{"compound": "C₁₈H₁₆N₂O₄", "space_group": "#2", "method": "r2SCAN+rVV10", "electron density of states mass [m_e]": 6.1, "effective density of conduction states at 300 K [per cm³]": 3.8e+20, "distance to the next conduction band [eV]": 0.14, "hole mass [m_e]": 8.9, "hole density of states mass [m_e]": 7.1, "effective density of valence states at 300 K [per cm³]": 4.7e+20}
{"compound": "C10H22MgN4O16P4", "space_group": "P-1", "method": "r2SCAN+rVV10", "electron density of states mass [m_e]": 13, "effective density of conduction states at 300 K [per cm³]": 1.1e+21, "distance to the next conduction band [eV]": 0.14, "hole mass [m_e]": 7.1, "hole density of states mass [m_e]": 8.0, "effective density of valence states at 300 K [per cm³]": 5.7e+20}
{"compound": "rhombohedral ZnIn2S4", "space_group": "R3m", "method": "r2SCAN+rVV10", "electron density of states mass [m_e]": 0.17, "effective density of conduction states at 300 K [per cm³]": 1.8e+18, "distance to the next conduction band [eV]": 1.41, "hole mass [m_e]": 0.81, "hole density of states mass [m_e]": 2.4, "effective density of valence states at 300 K [per cm³]": 9.3e+19}
{"compound": "LaScTeO₆", "space_group": "#163", "method": "DFT-r2SCAN", "electron density of states mass [m_e]": 1.1, "effective density of conduction states at 300 K [per cm³]": 2.9e+19, "distance to the next conduction band [eV]": 0.02, "hole mass [m_e]": 4.2, "hole density of states mass [m_e]": 6.8, "effective density of valence states at 300 K [per cm³]": 4.5e+20}